| Crystal | Space group | Method | Remark | Result |
|---|---|---|---|---|
| MnRhCuGa | F-43m | r2SCAN | - | reflectance (450 nm) 51 %; reflectance (550 nm) 51 %; reflectance (633 nm) 49 %; reflectance (650 nm) 50 % |
| La2Pd3AuGe4 | P-4m2 | r2SCAN | metallic, and in good metals electrons carry most of the heat | bulk over shear modulus 2.75; longitudinal sound speed 4.32 km/s; transverse sound speed 2.14 km/s; mean sound speed 2.40 km/s; Debye temperature 264 K; minimum lattice thermal conductivity 0.65 W/(m K) |
| β-YSF (0001) with an orthorhombic Co2Si (101) overlayer | - | r2SCAN+rVV10 | - | shortest distance across 1.72 Å; interface dipole -0.50 eV |
| Ba5Ga5Sn | P-6m2 | r2SCAN | - | volume 31.2 Å³/atom |